Fr2PdCl4 (I4/mmm)
functional: HSEsol
net magnetic moment: 0.00 μB per formula unit

melilite CoSr₂Ge₂O₇
functional: DFT-r2SCAN
net moment: 0.00 μB/formula unit

ZnBeGe2N4 (I-4)
functional: DFT-HSE06
net magnetic moment: 0.00 μB/formula unit

Al₃La₂Li (P6₃/mmc, hexagonal)
functional: DFT-r2SCAN
magnetic moment: 0.00 μB per formula unit

Pt₂Pd₈V (C2/m, monoclinic)
functional: DFT-r2SCAN
total spin moment: 0.17 μB per formula unit

NiLi₂Cl₄ (Cmmm, orthorhombic)
functional: r2SCAN+U
magnetic moment: 0.00 μB per formula unit

MnS (P4₂/mnm, tetragonal)
functional: DFT-r2SCAN
net magnetic moment: 0.00 μB per formula unit

Au₂O₂F₆ (C222₁, orthorhombic)
functional: r2SCAN+rVV10
remark: the magnetic order is undecided
magnetic moment per formula unit: 0.33 μB

Hf2ZnC (P63/mmc)
functional: DFT-PBE
total spin moment: 0.00 μB/formula unit

PuSrO₄ (R-3m, rhombohedral)
functional: DFT-HSE06
remark: another spin order may be lower
total magnetization: 2.00 μB per formula unit

Heusler Co2ZrSn (Fm-3m)
functional: DFT-r2SCAN
magnetic moment: 2.0 μB/formula unit

Pt₇Co (Fm-3m, cubic)
functional: HISS
net moment: 5.60 μB/formula unit

CaCoO3 (Pm-3m)
functional: PBE+U
remark: doubtful
net magnetic moment: 2.59 μB/formula unit

Au₅Li (P-62m, hexagonal)
functional: DFT-r2SCAN
net magnetic moment per f.u.: 0.00 μB

HgFeTi₂ (P4/nmm, tetragonal)
functional: DFT-r2SCAN
net magnetic moment per f.u.: 0.00 μB

Pt₃CrY₂Si₄ (P-4m2, tetragonal)
functional: DFT-r2SCAN
net magnetic moment: 0.00 μB/formula unit

PbSb2O6-type MnSb₂O₆
functional: r2SCAN+U
magnetic moment per formula unit: 0.00 μB

Tl2Mn(SO4)2·6H2O (P21/c)
functional: r2SCAN+U+rVV10
remark: the magnetic order is undecided
net moment per formula unit: 5.00 μB

SnK₂As₂ (Ibam, orthorhombic)
functional: r2SCAN+rVV10
total spin moment: 0.00 μB per formula unit

O3-CrLiO₂
functional: SCAN
remark: not the ground state
net magnetic moment per f.u.: 3.0 μB

W₉C (Pmmn, orthorhombic)
functional: DFT-r2SCAN
total magnetic moment per formula unit: 0.00 μB

L12 AlCu₃
functional: DFT-r2SCAN
net magnetic moment: 0.00 μB per formula unit

MnB (I4₁/amd, tetragonal)
functional: DFT-r2SCAN
total magnetic moment: 2.10 μB/formula unit

Co₂Hf₆O (C2/m, monoclinic)
functional: DFT-r2SCAN
net moment: 0.00 μB/formula unit